Computed values

Compound	Space group	Theory	Width of the energy range where the principal components of Re ε differ in sign [eV]	Interband ε_2 averaged over 800–2500 nm
SrCu9Al4	I4/mcm	r2SCAN	0.00	49